Simulation summary

triclinic La2YIn3Se5S in P1, No. 1 / HSE / unit cell volume: 364.3 Å³ / number of atoms in the cell: 12 / volume per atom: 30.36 Å³
monoclinic ZrPt2S3Se3 in Cm, No. 8 / rVV10 / unit cell volume (Z = 2): 398.5 Å³ / volume per atom: 22.14 Å³